{"compound": "VPd6Cu5", "space_group": "Cmmm", "method": "GGA-PBEsol", "cell volume [Å³]": 314.4, "number of formula units Z": 2, "volume per atom [Å³]": 13.10}
{"compound": "CaMo2O4", "space_group": "Cmcm", "method": "PET-OMat-S (machine-learned potential)", "remark": "doubtful: it relaxed to a cell whose proportions differ from the given one's by over 8%", "cell volume [Å³]": 354.9, "number of formula units Z": 4, "volume per atom [Å³]": 12.67}
{"compound": "InBr2", "space_group": "C2/m", "method": "r2SCAN+D3(BJ)", "cell volume [Å³]": 424.3, "number of atoms in the cell": 12, "volume per atom [Å³]": 35.35}
{"compound": "orthorhombic Zr2SeS", "space_group": "Imma", "method": "BEEF-vdW", "cell volume [Å³]": 320.9, "number of formula units Z": 4}
{"compound": "trigonal V5CrGa3N3", "space_group": "P3m1", "method": "r2SCAN meta-GGA", "cell volume (Z = 1) [Å³]": 142.9}
{"compound": "Li2CrPaSe4", "space_group": "P2/m", "method": "r2SCAN meta-GGA", "cell volume [Å³]": 173.8, "number of atoms in the cell": 8, "volume per atom [Å³]": 21.73}
{"compound": "Ni2ZnCu", "space_group": "Fm-3m", "method": "GGA-PBEsol", "cell volume (16 atoms) [Å³]": 178.2}
{"compound": "Ti8NbSi15O47N", "space_group": "P1", "method": "r2SCAN meta-GGA", "cell volume [Å³]": 851.8, "number of formula units Z": 1, "volume per atom [Å³]": 11.83}
{"compound": "cubic Rb2CaPbBr6", "space_group": "Fm-3m", "method": "B3LYP", "cell volume (Z = 4) [Å³]": 1661}
{"compound": "tetragonal Sc4Rh3Ag", "space_group": "P4/mmm", "method": "r2SCAN meta-GGA", "cell volume [Å³]": 139.3, "number of formula units Z": 1, "volume per atom [Å³]": 17.41}
{"compound": "hexagonal Sn6SiO8", "space_group": "P63mc", "method": "r2SCAN+rVV10", "cell volume (30 atoms) [Å³]": 536.4, "volume per atom [Å³]": 17.88}
{"compound": "rhombohedral LuSc2Ga2N5", "space_group": "R-3m", "method": "r2SCAN meta-GGA", "cell volume (hexagonal axes) [Å³]": 328.9, "number of formula units Z": 3, "volume per atom [Å³]": 10.96}
{"compound": "tetragonal Ta3Sn", "space_group": "P4/mmm", "method": "GGA-PBEsol", "cell volume (4 atoms) [Å³]": 72.70}
{"compound": "cubic Ga4P3N", "space_group": "Pm-3m", "method": "DFT-LDA", "cell volume [Å³]": 118.3, "number of formula units Z": 1, "volume per atom [Å³]": 14.79}
{"compound": "rhombohedral GaGeSe", "space_group": "R-3m", "method": "r2SCAN+rVV10", "cell volume (hexagonal axes, Z = 6) [Å³]": 433.3, "volume per atom [Å³]": 24.07}
{"compound": "tetragonal CsAlCl4", "space_group": "I4/mcm", "method": "r2SCAN+rVV10", "cell volume [Å³]": 805.0, "number of atoms in the cell": 24}